{"formula": "melt-quenched amorphous 38.9In₂O₃·51.4SnO₂·9.7GeO₂", "xc": "r²SCAN+rVV10", "remark": "a learned potential made the glass", "dens. [g/cm^3]": 6.65}
{"formula": "hexagonal CaNi₂Ga", "sg": "P6₃/mmc, no. 194", "xc": "r2SCAN meta-GGA", "elastic constant C11 [GPa]": 177, "elastic constant C12 [GPa]": 79.4, "elastic constant C13 [GPa]": 24.5, "elastic constant C33 [GPa]": 100, "elastic constant C44 [GPa]": 16.1}
{"formula": "hexagonal Nb₄AlC₃", "sg": "P6₃/mmc, no. 194", "xc": "r2SCAN meta-GGA", "unscreened plasma energy ħω_pl [eV]": 3.1, "rms Fermi velocity [×10⁶ m/s]": 0.41, "D(E_F) including both spins [per eV per atom]": 0.28, "electron-phonon coupling parameter λ_ep": 0.38, "electron–phonon transport coupling constant λ_tr": 0.40, "phonon energy at which the cumulative transport electron-phonon coupling reaches half its total [meV]": 25}
{"formula": "hexagonal IrNi₅", "sg": "P6̄2m, no. 189", "case": "+1.5% (0001) biaxial strain, out-of-plane dimension fixed", "xc": "HSE06 hybrid DFT", "calculated band-gap energy [eV]": 0.0}
{"formula": "rhombohedral Ti₆CTe", "sg": "R3̄m, no. 166", "xc": "r2SCAN meta-GGA", "V/N [A^3/atom]": 16}
{"formula": "triclinic RbNaCuBr₄", "sg": "P1̄, no. 2", "xc": "HSE06 hybrid DFT", "calculated band-gap energy [eV]": 1.8}
{"formula": "tetragonal Rb₂TlTaSe₄", "sg": "I4̄2m, no. 121", "xc": "r²SCAN+rVV10", "electric field gradient V_zz at Rb [×10²¹ V/m²]": -6.13, "η of the EFG at Rb": 0.40, "abs(C_Q) for Rb [MHz]": 19.8, "highest NQR transition frequency for Rb [MHz]": 10.2, "electric field gradient V_zz at Tl [×10²¹ V/m²]": -13.6, "η of the EFG at Tl": 0.00}
{"formula": "orthorhombic MgTa₂S₄", "sg": "Imm2, no. 44", "xc": "HSE06 + spin-orbit coupling", "intrinsic S at T = 300 K (DOS scattering model) [uV/K]": 251, "intrinsic S at T = 600 K (DOS scattering model) [uV/K]": 219, "intrinsic S at T = 900 K (DOS scattering model) [uV/K]": 180}
{"formula": "MgZr3N", "sg": "Cmcm", "xc": "r2SCAN meta-GGA", "electric field gradient V_zz at Mg [×10²¹ V/m²]": 1.61, "η of the EFG at Mg": 0.11, "abs(C_Q) for Mg [MHz]": 7.73, "highest NQR transition frequency for Mg [MHz]": 2.31, "electric field gradient V_zz at N [×10²¹ V/m²]": 0.69, "η of the EFG at N": 0.18}
{"formula": "tetragonal Sr₄Mn₃O₈Cl₂", "sg": "I4/mmm, no. 139", "xc": "r²SCAN+U+rVV10", "one-dimensional r.m.s. amplitude of vibration of strontium atoms at 0 K [Å]": 0.039, "one-dimensional r.m.s. amplitude of vibration of manganese atoms at 0 K [Å]": 0.035, "one-dimensional r.m.s. amplitude of vibration of oxygen atoms at 0 K [Å]": 0.058, "one-dimensional r.m.s. amplitude of vibration of chlorine atoms at 0 K [Å]": 0.054}
{"formula": "trigonal CaY₄Si₃O₁₃", "sg": "P3̄, no. 147", "xc": "HSE06 hybrid DFT", "calculated band-gap energy [eV]": 6.5}
{"formula": "orthorhombic hafnium dioxide", "sg": "Pca2₁, no. 29", "case": "V(O)–Mg(Hf) pair", "xc": "r2SCAN meta-GGA", "metastable donor level (+/0) above E_v [eV]": 0.03, "metastable triple acceptor level (2-/3-) above E_v [eV]": 5.05, "metastable transition level (3-/4-) above E_v [eV]": 4.70}
{"formula": "tetragonal Cu₂MgO₄", "sg": "I4₁/a, no. 88", "xc": "r2SCAN meta-GGA", "in-plane (ab) hole effective mass [mₑ]": 5.6, "effective hole mass along the crystallographic c axis [mₑ]": 4.3}
{"formula": "orthorhombic Sr₂Sn", "sg": "Pnma, no. 62", "xc": "r²SCAN shifted to the HSE06 gap", "long-wavelength refractive index": 3.70, "ion-clamped dielectric constant": 13.7, "refractive index at 589 nm": 4.05, "Δn (long-wavelength limit)": 0.060, "double refraction for 589 nm light": 0.834, "direct optical absorption onset E_onset at 1 μm⁻¹ [eV]": 0.82}
{"formula": "rhombohedral GaAsO₃", "sg": "R3m, no. 160", "xc": "r2SCAN meta-GGA", "remark": "elastically unstable", "elastic constant C11 [GPa]": 236, "elastic constant C12 [GPa]": 134, "elastic constant C13 [GPa]": 35.7, "elastic constant C33 [GPa]": 135, "elastic constant C44 [GPa]": 8.8, "elastic constant C14 [GPa]": -24.3}
{"formula": "orthorhombic ScTi₂Sn", "sg": "Cmcm, no. 63", "xc": "r2SCAN meta-GGA", "width of the spectral range with hyperbolic behavior [eV]": 0.00, "C*": 2, "lightness index L*": 80, "CIELAB red–green component": 0.00, "b* color value (+ yellow, − blue)": 2, "smallest principal plasma frequency ħω_p [eV]": 0.98}